Computed values

crystal  symmetry  theory  remark  result
MoWGe2Si2  Cmmm  MS-PBEl  -  volume of the unit cell (12 atoms) 170.2 Å³
ZnMg3Cd4Se3Te5  Pm  GGA-PBEsol  -  volume of the unit cell 488.6 Å³; number of formula units Z 1
CuCd2ScS4  I-42m  GGA-PBE  -  volume of the unit cell (16 atoms) 376.0 Å³
TiZrK2O6  Cm  r2SCAN+rVV10  -  volume of the unit cell 264.3 Å³; number of formula units Z 2
Ti3NiPt2  R3m  GGA-PBEsol  -  volume of the unit cell (hexagonal axes) 313.0 Å³; number of atoms in the cell 18; volume per atom 17.39 Å³
ordered Ga0.5In0.5N  P3m1  PET-OMAD-S (machine-learned potential)  -  volume of the unit cell (4 atoms) 53.74 Å³
Ti5Mo  Cmmm  GGA-PBEsol  -  volume of the unit cell 196.0 Å³; number of formula units Z 2; volume per atom 16.33 Å³
HgAgSI  P212121  PET-OMat-S (machine-learned potential)  -  volume of the unit cell 506.1 Å³; number of atoms in the cell 16; volume per atom 31.63 Å³
ordered Mg0.5Zn0.5O  R3m  SevenNet-0 (machine-learned potential)  -  volume of the unit cell (hexagonal axes) 296.4 Å³; number of atoms in the cell 24; volume per atom 12.35 Å³
Ru3LaB2  P6/mmm  r²SCAN  -  volume of the unit cell (Z = 1) 81.42 Å³; volume per atom 13.57 Å³
hexagonal tantalum diboride  -  HSE06  -  volume of the unit cell 27.20 Å³; number of atoms in the cell 3
Ag7Mo  I4/mmm  HISS  not the ground state  volume of the unit cell 292.7 Å³; number of formula units Z 2; volume per atom 18.29 Å³